B2NP [P3m1]
functional: N12
remark: doubtful
static relative permittivity: 10

VInO4 [Cmcm]
functional: r²SCAN0
formation energy: -2.3 eV per atom

LaAsO4 [I41/amd]
functional: MS0
formation energy: -2.6 eV per atom
measured: LaAsO4 (P21/c): formation enthalpy -1556.9 kJ/mol (298 K)

La6Mg5Al [Cmmm]
functional: r2SCAN
unscreened Drude plasma frequency ħω_p: 2.42 eV
lowest bare plasma energy over all polarisations: 2.05 eV
lowest volume plasmon energy Ep: 10.78 eV
negative of the ratio of the real to the imaginary part of the permittivity at 633 nm: 0.39
solar absorptance of an opaque sample: 40 %
visible light transmittance of a 10 nm film: 26 %

AgAlF6 [R-3]
functional: PBEsol
remark: doubtful: a missing or small moment may come from starting with too little spin, or none
lowest q = 0 optical phonon frequency ν_opt (minus sign if imaginary): -55.65 cm^-1

Rh3Sn [Pm-3m]
functional: r2SCAN
bulk modulus B0: 223 GPa

Fr3Pt2O4 [Cmcm]
functional: r²SCAN shifted to the HSE06 gap
calculated optical absorption onset relative to Eg: 0.03 eV
direct absorption onset at α = 10 μm⁻¹: 1.05 eV
direct-transition absorption coefficient α(589 nm): 1.0 per μm
η_max of an ideal 0.5 μm thick solar cell (direct transitions only): 27.5 %

MgSrBaAsP [Cmc21], electron transport
functional: HSE06 with spin–orbit coupling
Seebeck coefficient at 600 K and a carrier concentration of 1e+18 cm⁻³: -483 μV K⁻¹
Seebeck coefficient at 600 K and a carrier concentration of 1e+19 cm⁻³: -288 μV K⁻¹
Seebeck coefficient at 600 K and a carrier concentration of 1e+20 cm⁻³: -119 μV K⁻¹
Seebeck coefficient at 600 K and a carrier concentration of 1e+21 cm⁻³: -62 μV K⁻¹

monazite LaPO4
functional: PBE+D3
remark: of the electrons alone, at long wavelengths
n: 1.89
optical anisotropy Δn: 0.0645
measured: refractive index 1.84 (monazite, at 589 nm, greatest principal value)

UMnLiSe4 [Imma]
functional: r²SCAN+rVV10
principal EFG component Vzz at the Li site: -0.07 ×10²¹ V/m²
EFG asymmetry parameter η at the Li site: 0.27
magnitude of CQ(Li): 0.072 MHz
highest Li NQR frequency: 0.037 MHz
principal EFG component Vzz at the Mn site: 1.13 ×10²¹ V/m²
EFG asymmetry parameter η at the Mn site: 0.77

hanawaltite (Hg7O3Cl2)
functional: HSE06
calculated bandgap: 1.8 eV

Mn2CoO6 [Cmce]
functional: r²SCAN+U+rVV10
E above hull: 126 meV per atom
theoretical density: 4.68 g/cc

Pd4KSe2Br4 [P-42m]
functional: r2SCAN
formation energy: -0.7 eV per atom

RbBiTe2 [R-3m], (10-14) surface, atoms: as cut
functional: band alignment in G0W0 (on r²SCAN's bands)
surface G₀W₀ ionisation potential (IP): 5.75 eV
depth of the G0W0 quasiparticle conduction band edge below the vacuum level: 3.98 eV

C18H14O2S2 [P-1]
functional: rVV10
lowest q = 0 optical phonon frequency ν_opt (minus sign if imaginary): 52.88 cm^-1

Sr2Pd5Ag5 [Pmmm]
functional: r2SCAN
absorption cross section per particle volume (C_abs/V) for a small sphere immersed in water, 400 to 700 nm: 20 μm²/μm³
absorption cross section per particle volume (C_abs/V) for a small sphere immersed in water, 700 to 1350 nm: 5.2 μm²/μm³